Simulation summary

Q: What does r2SCAN+U give for V2SiO4 [Fd-3m]?
A: The electrons per atom (filled shells, V 3d) is 3.5, the band centre from the valence band top (filled shells, V 3d) is -1.65 eV, the electrons per atom (filled shells, Si 3p) is 0.9, the band centre from the valence band top (filled shells, Si 3p) is -7.70 eV, the electrons per atom (filled shells, O 2p) is 5.1 and the band centre from the valence band top (filled shells, O 2p) is -6.05 eV.

Task: estimate the r²SCAN result for Li2ScInS4 [P2/m].
Answer: electrons per atom (filled shells, Sc 3d) 1.6, electrons per atom (filled shells, In 5s) 0.9, band centre from the valence band top (filled shells, In 5s) -6.00 eV, electrons per atom (filled shells, In 5p) 1.6, electrons per atom (filled shells, S 3p) 4.9 and band centre from the valence band top (filled shells, S 3p) -1.85 eV

Q: What does r²SCAN give for PbNb2F11 [Ibam]?
A: The electrons per atom (filled shells, F 2p) is 5.5 and the band centre from the Fermi level (filled shells, F 2p) is -6.69 eV.

Task: estimate the r2SCAN+U result for Li4MnPtO6 [C2].
Answer: electrons per atom (filled shells, Mn 3d) 4.8, band centre from the valence band top (filled shells, Mn 3d) -4.34 eV, electrons per atom (filled shells, Pt 5d) 7.7, band centre from the valence band top (filled shells, Pt 5d) -3.72 eV, electrons per atom (filled shells, O 2p) 5.1 and band centre from the valence band top (filled shells, O 2p) -3.30 eV

Q: What does r²SCAN give for SrRhGe3 [I4mm]?
A: The electrons per atom (filled shells, Rh 4d) is 8.5, the band centre from the Fermi level (filled shells, Rh 4d) is -2.79 eV, the electrons per atom (filled shells, Ge 4s) is 1.5, the band centre from the Fermi level (filled shells, Ge 4s) is -8.33 eV, the electrons per atom (filled shells, Ge 4p) is 2.8 and the band centre from the Fermi level (filled shells, Ge 4p) is -3.12 eV.

Q: What does r2SCAN+rVV10 give for Cu3P2Se8 [P-3m1]?
A: The electrons per atom (filled shells, Cu 3d) is 9.6, the band centre from the valence band top (filled shells, Cu 3d) is -2.91 eV, the electrons per atom (filled shells, P 3p) is 2.9, the electrons per atom (filled shells, Se 4p) is 4.5 and the band centre from the valence band top (filled shells, Se 4p) is -3.30 eV.

Q: What does r²SCAN give for YMnCoB2 [I-4m2]?
A: The electrons per atom (filled shells, Y 4d) is 2.0, the band centre from the Fermi level (filled shells, Y 4d) is -3.03 eV, the electrons per atom (filled shells, Mn 3d) is 5.7, the band centre from the Fermi level (filled shells, Mn 3d) is -2.53 eV, the electrons per atom (filled shells, Co 3d) is 7.8 and the band centre from the Fermi level (filled shells, Co 3d) is -2.19 eV.

Task: estimate the r²SCAN result for Ni5Cu2Zn [I4/mmm].
Answer: electrons per atom (filled shells, Ni 3d) 8.9, band centre from the Fermi level (filled shells, Ni 3d) -1.80 eV, electrons per atom (filled shells, Cu 3d) 9.7, band centre from the Fermi level (filled shells, Cu 3d) -2.98 eV, electrons per atom (filled shells, Zn 3d) 10 and band centre from the Fermi level (filled shells, Zn 3d) -7.30 eV

Q: What does r²SCAN give for SrInSn3 [Pnma]?
A: The electrons per atom (filled shells, In 5s) is 1.3, the band centre from the Fermi level (filled shells, In 5s) is -5.14 eV, the electrons per atom (filled shells, In 5p) is 1.9, the band centre from the Fermi level (filled shells, In 5p) is -3.65 eV, the electrons per atom (filled shells, Sn 5s) is 1.6 and the band centre from the Fermi level (filled shells, Sn 5s) is -7.08 eV.

Task: estimate the r²SCAN result for La2NiPt3Sn4 [P-4m2].
Answer: electrons per atom (filled shells, La 5d) 2.1, band centre from the Fermi level (filled shells, La 5d) -2.41 eV, electrons per atom (filled shells, La 4f) 0.2, band centre from the Fermi level (filled shells, La 4f) -1.79 eV, electrons per atom (filled shells, Ni 3d) 8.9 and band centre from the Fermi level (filled shells, Ni 3d) -1.48 eV

Task: estimate the r2SCAN+U result for V4OF11 [P1].
Answer: electrons per atom (filled shells, V 3d) 2.9, band centre from the valence band top (filled shells, V 3d) -3.07 eV, electrons per atom (filled shells, O 2p) 4.6, band centre from the valence band top (filled shells, O 2p) -4.22 eV, electrons per atom (filled shells, F 2p) 5.6 and band centre from the valence band top (filled shells, F 2p) -5.23 eV

Q: What does r2SCAN+rVV10 give for α-Hg3S2Cl2 [I213]?
A: The electrons per atom (filled shells, Hg 5d) is 9.9, the band centre from the valence band top (filled shells, Hg 5d) is -5.54 eV, the electrons per atom (filled shells, S 3p) is 4.7, the band centre from the valence band top (filled shells, S 3p) is -2.12 eV, the electrons per atom (filled shells, Cl 3p) is 5.7 and the band centre from the valence band top (filled shells, Cl 3p) is -1.46 eV.

Q: What does r²SCAN give for Sc2MgNi2 [Immm]?
A: The electrons per atom (filled shells, Sc 3d) is 2.0, the band centre from the Fermi level (filled shells, Sc 3d) is -1.82 eV, the electrons per atom (filled shells, Ni 3d) is 8.9 and the band centre from the Fermi level (filled shells, Ni 3d) is -2.09 eV.

Task: estimate the r²SCAN result for TiVH4 [P4/mmm].
Answer: electrons per atom (filled shells, Ti 3d) 3.0, band centre from the Fermi level (filled shells, Ti 3d) -2.90 eV, electrons per atom (filled shells, V 3d) 4.0, band centre from the Fermi level (filled shells, V 3d) -2.40 eV, electrons per atom (filled shells, H 1s) 1.2 and band centre from the Fermi level (filled shells, H 1s) -6.67 eV

Q: What does r²SCAN give for SrLa2Ga6 [P6/mmm]?
A: The electrons per atom (filled shells, La 5d) is 2.0, the band centre from the Fermi level (filled shells, La 5d) is -1.74 eV, the electrons per atom (filled shells, La 4f) is 0.1, the band centre from the Fermi level (filled shells, La 4f) is -1.45 eV, the electrons per atom (filled shells, Ga 4s) is 1.0 and the band centre from the Fermi level (filled shells, Ga 4s) is -6.60 eV.

Task: estimate the r²SCAN result for ScPt2In2 [Pmmn].
Answer: electrons per atom (filled shells, In 5p) 2.1 and band centre from the Fermi level (filled shells, In 5p) -3.28 eV